DFT results

Task: estimate the GGA-PBEsol result for ordered Ba0.8Ca0.2S (I4/mmm, #139).
Answer: enthalpy of formation -2.12 eV atom⁻¹

Task: estimate the GGA-PBEsol result for PbSn2Si (P3m1, #156).
Answer: enthalpy of formation 0.23 eV atom⁻¹

Task: estimate the GGA-PBEsol result for Ag3Cs2I2Br3 (C2/m, #12) (remark: doubtful: it relaxed to a cell whose proportions differ from the given one's by over 8%).
Answer: enthalpy of formation -0.97 eV atom⁻¹

Q: What does DFT-LDA give for AuTi4AsN2 (P-6m2, #187) (remark: doubtful: it includes the strain energy of another functional's geometry)?
A: The enthalpy of formation is -1.43 eV atom⁻¹.

Task: estimate the r²SCAN result for Mg5B6O2 (R-3m, #166).
Answer: enthalpy of formation -1.01 eV atom⁻¹